Simulation summary

compound, space group, theory, density of states within about 0.4 eV of the Fermi energy [states/eV per atom]
MoNi₃, No. 123, LDA (VWN), 1.527